Q: What does HSE06+D3 give for AgCuCdSiTe4 [I-4]?
A: The theoretical band gap is 1.32 eV.